## PbGe2Br6 (No. 12), sheet, 2 monolayers
r2SCAN+rVV10 results
cleavage energy: 0.20 J/m2

## Ca2PtN2 (No. 12), neutral N vacancy, μ_N at the N-rich limit
r2SCAN+rVV10 results
formation energy: 1.90 eV

## Be2InGa3Sn2As8 (No. 3)
r²SCAN results
volume: 23.2 Å³/atom

## Mg5CoO6 (No. 12), (1 3 1) slab, top layer Mg5CoO6, then Mg5CoO6
r2SCAN+U results
outer atoms move out from slab middle (O): 0.02 Å
outer atoms move out from slab middle (Mg): -0.03 Å
outer atoms move out from slab middle (Co): 0.00 Å

## Ca2Ti2SnO8 (C2/m)
r²SCAN results
remark: without LO-TO splitting
highest zone-center phonon frequency: 682 cm-1

## Co3(BO3)2 kotoite
r2SCAN+U results
elastic constant (C44): 43.0 GPa
elastic constant (C55): 66.4 GPa
elastic constant (C66): 55.0 GPa

## M-type LuTaO4
PET-OMAD-S (machine-learned potential) results
remark: without LO-TO splitting
highest zone-center phonon frequency: 769 cm-1

## NaFeMo2O8 (No. 15)
r2SCAN+U results
rms displacement along one axis at 298 K (Na): 0.149 Å
rms displacement along one axis at 298 K (Fe): 0.094 Å
rms displacement along one axis at 298 K (Mo): 0.094 Å
rms displacement along one axis at 298 K (O): 0.130 Å

## Pb4S2SeTe (P4mm)
LDA results
volume: 27.3 Å³/atom

## Cu6Br5Cl (No. 156)
r2SCAN+rVV10 results
energy above hull: 51 meV/atom
cohesive energy: 3.14 eV/atom
density: 5.35 g/cm³

## KCaP (P4/nmm)
r2SCAN+rVV10 results
electron density of states mass: 0.34 m_e
effective density of conduction states at 300 K: 4.9e+18 per cm³
distance to the next conduction band: 0.76 eV
hole mass: 3.2 m_e
hole density of states mass: 5.4 m_e
effective density of valence states at 300 K: 3.2e+20 per cm³

## BaSrSbCl (No. 160)
rev-vdW-DF2 results
elastic constant C33: 25.55 GPa
elastic constant C44: 15.97 GPa
Poisson's ratio (Hill average): 0.271
longitudinal speed of sound in a polycrystal: 3.107 km/s
transverse speed of sound in a polycrystal: 1.741 km/s
elastic Debye temperature: 172.0 K

## Zr4TiN5 (I4/m)
r2SCAN with the coupling to phonons results
Sommerfeld coefficient γ in r2SCAN, with any correction for spin-orbit coupling: 17.45 mJ/(mol K²)

## PbIn2ThTe4 (No. 10)
r2SCAN shifted to the HSE06 gap+SOC results
refractive index at long wavelengths: 3.91
electronic permittivity: 15.3
refractive index at 589 nm: 4.57
birefringence at long wavelengths: 0.270
birefringence at 589 nm: 0.677
onset of direct absorption at 1 per μm: 0.95 eV

## cubic Y3Al5O12(100)/cubic CaSe(100)
r2SCAN+rVV10 with HSE06 band edges results
valence offset (film less substrate): -2.81 eV
conduction offset (film less substrate): 0.59 eV

## LaZrPd2 (No. 123)
MACE-MPA-0 (machine-learned potential) results
remark: without LO-TO splitting
highest zone-center phonon frequency: 130 cm-1